Calculated properties

At the DFT (r2SCAN) level, amorphous Fe-B-Zr (15 at.% B and 7 at.% Zr, balance Fe) (remark: a learned potential made the glass) shows a harmonic specific heat at 100 K of 0.230 J g⁻¹ K⁻¹, a harmonic specific heat at 150 K of 0.320 J g⁻¹ K⁻¹, a harmonic specific heat at 200 K of 0.372 J g⁻¹ K⁻¹, a harmonic specific heat at 250 K of 0.403 J g⁻¹ K⁻¹, a harmonic specific heat at 300 K of 0.423 J g⁻¹ K⁻¹ and a harmonic specific heat at 400 K of 0.446 J g⁻¹ K⁻¹.
At the r2SCAN+rVV10 level, amorphous Ga2O3 (remark: a learned potential made the glass) shows a harmonic specific heat at 100 K of 0.200 J g⁻¹ K⁻¹, a harmonic specific heat at 150 K of 0.302 J g⁻¹ K⁻¹, a harmonic specific heat at 200 K of 0.383 J g⁻¹ K⁻¹, a harmonic specific heat at 250 K of 0.445 J g⁻¹ K⁻¹, a harmonic specific heat at 300 K of 0.492 J g⁻¹ K⁻¹ and a harmonic specific heat at 400 K of 0.552 J g⁻¹ K⁻¹.
According to r2SCAN+rVV10, amorphous Al63Si32B5 oxynitride with 33% N (remark: a learned potential made the glass) has a harmonic specific heat at 100 K of 0.215 J g⁻¹ K⁻¹, a harmonic specific heat at 150 K of 0.381 J g⁻¹ K⁻¹, a harmonic specific heat at 200 K of 0.530 J g⁻¹ K⁻¹, a harmonic specific heat at 250 K of 0.656 J g⁻¹ K⁻¹, a harmonic specific heat at 300 K of 0.759 J g⁻¹ K⁻¹ and a harmonic specific heat at 400 K of 0.908 J g⁻¹ K⁻¹.
At the r2SCAN+rVV10 level, amorphous Se-Sb-Ge (10 at.% Sb and 7 at.% Ge, balance Se) (remark: a learned potential made the glass) shows a harmonic specific heat at 500 K of 0.296 J g⁻¹ K⁻¹ and a harmonic specific heat at 600 K of 0.298 J g⁻¹ K⁻¹.